| Formula | Space group | Method | Result |
|---|---|---|---|
| Al2GaN3 | P-3m1 | PBEsol | unit cell volume 51.95 Å³; number of atoms in the cell 6 |
| UPTe | P4/nmm | PBEsol | unit cell volume (Z = 2) 134.8 Å³ |
| InGaS2 | P21/m | HSE06 | unit-cell volume (8 atoms) 233.0 Å³ |
| KTaO3 | Amm2 | optB88-vdW | unit cell volume 129.0 Å³; number of formula units Z 2 |
| Y2Cu2O5 | C2/m | r²SCAN+U | unit cell volume 218.9 Å³; number of atoms in the cell 18 |
| TiSe | P21/m | r²SCAN+rVV10 | cell volume V (4 atoms) 73.84 Å³; volume per atom 18.46 Å³ |
| Li3AtBr2 | Cc | r²SCAN+rVV10 | unit cell volume (24 atoms) 667.0 Å³ |
| 1T-TaS2 | P-3m1 | optB88-vdW | unit-cell volume 58.97 Å³; number of formula units Z 1 |
| KCdYF6 | P312 | r²SCAN | unit cell volume (9 atoms) 164.7 Å³ |
| BaSr3BiSb | Imm2 | PBEsol | volume of the conventional unit cell 457.6 Å³; number of atoms in the cell 12 |
| BaIn2Po4 | I422 | r²SCAN | cell volume V 574.7 Å³; number of atoms in the cell 14 |
| PbTiS3 | P4mm | LAK | cell volume V 128.6 Å³; number of formula units Z 1 |